First-principles data

Al2GaN3 (space group No. 186), -0.5% equibiaxial strain in (0001); PET-OMat-S (machine-learned potential); Tr(κL)/3 at 300 K 145.5 W m-1 K-1; basal-plane (⊥ c) lattice thermal conductivity at T = 300 K 169.8 W m-1 K-1; c-axis component of the lattice thermal conductivity tensor at 300 K 96.90 W m-1 K-1; direction-averaged lattice contribution to the thermal conductivity at 300 K with every element isotopically pure 153.0 W m-1 K-1
IrNaTe2 (space group No. 164); r²SCAN; Tr(κL)/3 at 300 K 6.787 W m-1 K-1; basal-plane (⊥ c) lattice thermal conductivity at T = 300 K 9.518 W m-1 K-1; c-axis component of the lattice thermal conductivity tensor at 300 K 1.327 W m-1 K-1; direction-averaged lattice contribution to the thermal conductivity at 300 K with every element isotopically pure 6.893 W m-1 K-1
ordered AgGa0.5Al0.5S2 (space group No. 82); r²SCAN (remark: doubtful); Tr(κL)/3 at 300 K 1.177 W m-1 K-1; basal-plane (⊥ c) lattice thermal conductivity at T = 300 K 1.289 W m-1 K-1; direction-averaged lattice contribution to the thermal conductivity at 300 K with every element isotopically pure 1.180 W m-1 K-1
ordered CdS0.25Se0.25Te0.5 (space group No. 111); r²SCAN (remark: doubtful); Tr(κL)/3 at 300 K 4.056 W m-1 K-1; basal-plane (⊥ c) lattice thermal conductivity at T = 300 K 4.181 W m-1 K-1; c-axis component of the lattice thermal conductivity tensor at 300 K 3.807 W m-1 K-1; direction-averaged lattice contribution to the thermal conductivity at 300 K with every element isotopically pure 4.105 W m-1 K-1